Compound & Symmetry & Theory & Result \\
\hline
tetragonal CdNi$_{2}$Pr$_{2}$ & P4/mbm, no. 127 & r2SCAN meta-GGA & electric field gradient (EFG) V$_{zz}$ at nickel nuclei 4.42 ×10²¹ V/m²; (V$_{xx}$ − V$_{yy}$)/V$_{zz}$ at the Ni site 0.06; magnitude of C$_{Q}$(Ni) 17.3 MHz; highest ν$_{NQR}$(Ni) 8.66 MHz; electric field gradient (EFG) V$_{zz}$ at cadmium nuclei 5.12 ×10²¹ V/m²; (V$_{xx}$ − V$_{yy}$)/V$_{zz}$ at the Cd site 0.00 \\
monoclinic C$_{6}$H$_{4}$Cl$_{3}$NO$_{2}$S & P2$_{1}$/c, no. 14 & r2SCAN+rVV10 & electric field gradient (EFG) V$_{zz}$ at nitrogen nuclei -13.3 ×10²¹ V/m²; (V$_{xx}$ − V$_{yy}$)/V$_{zz}$ at the N site 0.34; magnitude of C$_{Q}$(N) 6.56 MHz; highest ν$_{NQR}$(N) 5.47 MHz; electric field gradient (EFG) V$_{zz}$ at sulfur nuclei 5.97 ×10²¹ V/m²; (V$_{xx}$ − V$_{yy}$)/V$_{zz}$ at the S site 0.17 \\
RbKGa2F8 & I-4 & r2SCAN meta-GGA & electric field gradient (EFG) V$_{zz}$ at rubidium nuclei 0.027 ×10²¹ V/m²; (V$_{xx}$ − V$_{yy}$)/V$_{zz}$ at the Rb site 0.00; magnitude of C$_{Q}$(Rb) 0.086 MHz; highest ν$_{NQR}$(Rb) 0.043 MHz; electric field gradient (EFG) V$_{zz}$ at potassium nuclei -0.23 ×10²¹ V/m²; (V$_{xx}$ − V$_{yy}$)/V$_{zz}$ at the K site 0.00 \\
tetragonal CuGa$_{2}$LaPt & P4/nmm, no. 129 & r2SCAN meta-GGA & electric field gradient (EFG) V$_{zz}$ at lanthanum nuclei 0.99 ×10²¹ V/m²; (V$_{xx}$ − V$_{yy}$)/V$_{zz}$ at the La site 0.00; magnitude of C$_{Q}$(La) 4.94 MHz; highest ν$_{NQR}$(La) 1.06 MHz; electric field gradient (EFG) V$_{zz}$ at copper nuclei -0.07 ×10²¹ V/m²; (V$_{xx}$ − V$_{yy}$)/V$_{zz}$ at the Cu site 0.00 \\
PbNbS2 & P63/mmc & r2SCAN meta-GGA & electric field gradient (EFG) V$_{zz}$ at lead nuclei 39.5 ×10²¹ V/m²; (V$_{xx}$ − V$_{yy}$)/V$_{zz}$ at the Pb site 0.00; electric field gradient (EFG) V$_{zz}$ at niobium nuclei -4.43 ×10²¹ V/m²; (V$_{xx}$ − V$_{yy}$)/V$_{zz}$ at the Nb site 0.00; magnitude of C$_{Q}$(Nb) 34.2 MHz; highest ν$_{NQR}$(Nb) 5.71 MHz \\
orthorhombic CaPt$_{2}$Y & Amm2, no. 38 & r2SCAN meta-GGA & electric field gradient (EFG) V$_{zz}$ at calcium nuclei -0.19 ×10²¹ V/m²; (V$_{xx}$ − V$_{yy}$)/V$_{zz}$ at the Ca site 0.88; magnitude of C$_{Q}$(Ca) 0.191 MHz; highest ν$_{NQR}$(Ca) 0.038 MHz; electric field gradient (EFG) V$_{zz}$ at yttrium nuclei -2.01 ×10²¹ V/m²; (V$_{xx}$ − V$_{yy}$)/V$_{zz}$ at the Y site 0.33 \\
monoclinic As$_{6}$Ce$_{2}$Sr$_{3}$Zr & C2/m, no. 12 & r2SCAN+rVV10 & electric field gradient (EFG) V$_{zz}$ at zirconium nuclei 0.30 ×10²¹ V/m²; (V$_{xx}$ − V$_{yy}$)/V$_{zz}$ at the Zr site 0.14; magnitude of C$_{Q}$(Zr) 1.27 MHz; highest ν$_{NQR}$(Zr) 0.380 MHz \\
rhombohedral Rh$_{2}$SrZn & R$\bar{3}$m, no. 166 & r2SCAN meta-GGA & electric field gradient (EFG) V$_{zz}$ at zinc nuclei 9.68 ×10²¹ V/m²; (V$_{xx}$ − V$_{yy}$)/V$_{zz}$ at the Zn site 0.00; magnitude of C$_{Q}$(Zn) 28.6 MHz; highest ν$_{NQR}$(Zn) 8.57 MHz \\
tetragonal Ag$_{2}$BiNaO$_{4}$ & P4/nmm, no. 129 & r2SCAN meta-GGA & electric field gradient (EFG) V$_{zz}$ at bismuth nuclei -37.7 ×10²¹ V/m²; (V$_{xx}$ − V$_{yy}$)/V$_{zz}$ at the Bi site 0.00; magnitude of C$_{Q}$(Bi) 385 MHz; highest ν$_{NQR}$(Bi) 64.2 MHz; electric field gradient (EFG) V$_{zz}$ at oxygen nuclei 9.56 ×10²¹ V/m²; (V$_{xx}$ − V$_{yy}$)/V$_{zz}$ at the O site 0.88 \\
rhombohedral S$_{8}$TiTl$_{3}$Y$_{3}$ & R$\bar{3}$m, no. 166 & r2SCAN+rVV10 & electric field gradient (EFG) V$_{zz}$ at thallium nuclei -9.93 ×10²¹ V/m²; (V$_{xx}$ − V$_{yy}$)/V$_{zz}$ at the Tl site 0.18; electric field gradient (EFG) V$_{zz}$ at yttrium nuclei 3.38 ×10²¹ V/m²; (V$_{xx}$ − V$_{yy}$)/V$_{zz}$ at the Y site 0.26; electric field gradient (EFG) V$_{zz}$ at titanium nuclei -0.40 ×10²¹ V/m²; (V$_{xx}$ − V$_{yy}$)/V$_{zz}$ at the Ti site 0.00 \\
NiP4 & P21/c & r2SCAN meta-GGA & electric field gradient (EFG) V$_{zz}$ at nickel nuclei -3.15 ×10²¹ V/m²; (V$_{xx}$ − V$_{yy}$)/V$_{zz}$ at the Ni site 0.22; magnitude of C$_{Q}$(Ni) 12.3 MHz; highest ν$_{NQR}$(Ni) 6.21 MHz \\
monoclinic AgFrPS$_{3}$ & C2/m, no. 12 & r2SCAN+rVV10 & electric field gradient (EFG) V$_{zz}$ at francium nuclei 13.6 ×10²¹ V/m²; (V$_{xx}$ − V$_{yy}$)/V$_{zz}$ at the Fr site 0.65; electric field gradient (EFG) V$_{zz}$ at silver nuclei -23.0 ×10²¹ V/m²; (V$_{xx}$ − V$_{yy}$)/V$_{zz}$ at the Ag site 0.15; electric field gradient (EFG) V$_{zz}$ at phosphorus nuclei -1.69 ×10²¹ V/m²; (V$_{xx}$ − V$_{yy}$)/V$_{zz}$ at the P site 0.50 \\
orthorhombic AlHf$_{2}$Rh$_{5}$ & Pbam, no. 55 & r2SCAN meta-GGA & electric field gradient (EFG) V$_{zz}$ at hafnium nuclei 2.71 ×10²¹ V/m²; (V$_{xx}$ − V$_{yy}$)/V$_{zz}$ at the Hf site 0.46; magnitude of C$_{Q}$(Hf) 221 MHz; highest ν$_{NQR}$(Hf) 46.3 MHz; electric field gradient (EFG) V$_{zz}$ at aluminum nuclei 1.44 ×10²¹ V/m²; (V$_{xx}$ − V$_{yy}$)/V$_{zz}$ at the Al site 0.71 \\
monoclinic Cl$_{5}$La$_{4}$Ru & C2/m, no. 12 & r2SCAN+rVV10 & electric field gradient (EFG) V$_{zz}$ at ruthenium nuclei 31.8 ×10²¹ V/m²; (V$_{xx}$ − V$_{yy}$)/V$_{zz}$ at the Ru site 0.72; magnitude of C$_{Q}$(Ru) 354 MHz; highest ν$_{NQR}$(Ru) 98.1 MHz \\
monoclinic Au$_{2}$Pd$_{8}$Ta & C2/m, no. 12 & r2SCAN meta-GGA & electric field gradient (EFG) V$_{zz}$ at tantalum nuclei -2.00 ×10²¹ V/m²; magnitude of C$_{Q}$(Ta) 153 MHz; highest ν$_{NQR}$(Ta) 32.8 MHz \\
tetragonal Br$_{4}$Cs$_{2}$CuI$_{2}$ & I4/mmm, no. 139 & r2SCAN+rVV10 & electric field gradient (EFG) V$_{zz}$ at bromine nuclei 28.5 ×10²¹ V/m²; (V$_{xx}$ − V$_{yy}$)/V$_{zz}$ at the Br site 0.24; magnitude of C$_{Q}$(Br) 213 MHz; highest ν$_{NQR}$(Br) 107 MHz \\
tetragonal Ca$_{2}$NiSn$_{8}$ & P4/mmm, no. 123 & r2SCAN meta-GGA & electric field gradient (EFG) V$_{zz}$ at calcium nuclei 0.42 ×10²¹ V/m²; (V$_{xx}$ − V$_{yy}$)/V$_{zz}$ at the Ca site 0.00; magnitude of C$_{Q}$(Ca) 0.418 MHz; highest ν$_{NQR}$(Ca) 0.090 MHz \\
KTl3Np2Te6 & C2/m & r2SCAN+rVV10 & electric field gradient (EFG) V$_{zz}$ at potassium nuclei -1.18 ×10²¹ V/m²; (V$_{xx}$ − V$_{yy}$)/V$_{zz}$ at the K site 0.55; magnitude of C$_{Q}$(K) 1.73 MHz; highest ν$_{NQR}$(K) 0.906 MHz \\
monoclinic Br$_{2}$Cs$_{6}$I$_{2}$Te & C2/m, no. 12 & r2SCAN+rVV10 & electric field gradient (EFG) V$_{zz}$ at tellurium nuclei 3.88 ×10²¹ V/m²; (V$_{xx}$ − V$_{yy}$)/V$_{zz}$ at the Te site 0.03; electric field gradient (EFG) V$_{zz}$ at iodine nuclei -1.21 ×10²¹ V/m²; (V$_{xx}$ − V$_{yy}$)/V$_{zz}$ at the I site 0.23; magnitude of C$_{Q}$(I) 20.1 MHz; highest ν$_{NQR}$(I) 5.96 MHz \\
orthorhombic AuGaLa$_{2}$ & Amm2, no. 38 & r2SCAN meta-GGA & electric field gradient (EFG) V$_{zz}$ at gallium nuclei 2.86 ×10²¹ V/m²; (V$_{xx}$ − V$_{yy}$)/V$_{zz}$ at the Ga site 0.20; magnitude of C$_{Q}$(Ga) 11.8 MHz; highest ν$_{NQR}$(Ga) 5.95 MHz \\
tetragonal F$_{6}$Fr$_{2}$Mo & I4/mmm, no. 139 & r2SCAN+U & electric field gradient (EFG) V$_{zz}$ at francium nuclei 2.88 ×10²¹ V/m²; (V$_{xx}$ − V$_{yy}$)/V$_{zz}$ at the Fr site 0.00; electric field gradient (EFG) V$_{zz}$ at molybdenum nuclei -15.5 ×10²¹ V/m²; (V$_{xx}$ − V$_{yy}$)/V$_{zz}$ at the Mo site 0.00; magnitude of C$_{Q}$(Mo) 8.25 MHz; highest ν$_{NQR}$(Mo) 2.47 MHz \\
CsLiPuCl5 & C2/c & r2SCAN+U & electric field gradient (EFG) V$_{zz}$ at cesium nuclei 7.89 ×10²¹ V/m²; (V$_{xx}$ − V$_{yy}$)/V$_{zz}$ at the Cs site 0.04; magnitude of C$_{Q}$(Cs) 0.655 MHz; highest ν$_{NQR}$(Cs) 0.140 MHz; electric field gradient (EFG) V$_{zz}$ at lithium nuclei -0.023 ×10²¹ V/m²; (V$_{xx}$ − V$_{yy}$)/V$_{zz}$ at the Li site 0.82 \\
cubic As$_{6}$Rh$_{7}$Yb$_{4}$ & Im$\bar{3}$m, no. 229 & r2SCAN meta-GGA & electric field gradient (EFG) V$_{zz}$ at arsenic nuclei 4.59 ×10²¹ V/m²; (V$_{xx}$ − V$_{yy}$)/V$_{zz}$ at the As site 0.00; magnitude of C$_{Q}$(As) 34.5 MHz; highest ν$_{NQR}$(As) 17.2 MHz \\
trigonal Bi$_{2}$KLi$_{2}$Rb$_{3}$ & P3m1, no. 156 & r2SCAN+rVV10 & electric field gradient (EFG) V$_{zz}$ at potassium nuclei 0.083 ×10²¹ V/m²; (V$_{xx}$ − V$_{yy}$)/V$_{zz}$ at the K site 0.00; magnitude of C$_{Q}$(K) 0.121 MHz; highest ν$_{NQR}$(K) 0.060 MHz \\